First-principles data

We ran DFT-r2SCAN on CsNa4H5 (C2/m) and found that its avg. distance from Na to its 6 NNs is 2.491 angstrom.